| Crystal | Space group | System | Theory | Formation energy [eV] |
|---|---|---|---|---|
| orthorhombic Li2ZnGeO4 | Pmn21 | neutral Ge-on-Zn antisite defect, 32 atoms per supercell, pure elements as reference | r²SCAN | 2.62 |